DFT results

When FeHfF6 [P-1] is calculated with r2SCAN+U, the calculated band-gap deformation potential dE_g/d ln V is 0.42 eV, the calculated V(∂E_g^dir/∂V) is 0.18 eV and the volume dependence of the magnetic moment, ∂ln m/∂ln V is 0.00.